Simulation summary

According to r2SCAN+U, BaV4O11 [Cmc21] has a total magnetic moment per atom of 0.0 μ_B/atom.
At the DFT-r2SCAN level, SnCoF6 [R-3] (remark: without LO-TO splitting) shows a highest optical phonon frequency at Γ of 600 cm^-1.
According to DFT-r2SCAN, a pair made of a S dopant on an O site and an O monovacancy in quartz (SiO2) [P3221] has a binding energy of the complex for S(O)^0 + V(O)^0 → (S(O)-V(O))^0 (positive if bound) of 0.43 eV and a binding energy of the complex for S(O)^0 + V(O)^- → (S(O)-V(O))^- (positive if bound) of 0.62 eV.
According to DFT-r2SCAN, Pd2Sr3O6 [C2/c] (at T = 300 K) has a cubic anharmonic force as a percentage of the harmonic force at classical thermal displacements of 16, a percent 4-phonon contribution to τ⁻¹ of heat-carrying phonons of 5 and a 100 × κ_C/(κ_P + κ_C) of 7.
At the DFT-HSE06 level, the Ru 3d5/2 core level of Al6Ru [Cmcm] shows a Fermi-level-referenced binding energy (BE) of 278.40 eV.
According to DFT-HSE06, Ru2Sc3Zn [P4/mmm] (remark: doubtful: it includes the strain energy of another functional's geometry) has a formation energy from the elements of -0.7 eV/atom.
According to r2SCAN+U, MgCo2O4 [Fd-3m] has a formation energy from the elements of -1.8 eV/atom.
According to DFT-r2SCAN, SnGa2 [Fd-3m] has a σ_abs/V for a small spherical nanoparticle in water at λ = 400–700 nm of 1.9 μm²/μm³ and a σ_abs/V for a small spherical nanoparticle in water at λ = 700–1350 nm of 0.56 μm²/μm³.
At the DFT-HSE06 level, the neutral C self-interstitial in Ta2WTi2C5 [R3m] (40-atom host supercell, chemical potentials taken from the elemental phases) (remark: doubtful: it includes the strain energy of another functional's geometry) shows a defect formation energy of 5.0 eV.
According to DFT-r2SCAN, CdZnSiTe4 [I-4] has a cell volume per atom of 32 A^3/atom.
At the r2SCAN+rVV10 level, In2SiF6 [Fmmm] shows an indium phonon band centre of 67 cm^-1, a silicon phonon band centre of 554 cm^-1 and a fluorine phonon band centre of 331 cm^-1.
At the DFT-r2SCAN level, Na2CoAgH6 [P-3m1] shows a m_e* of 0.61 m_e.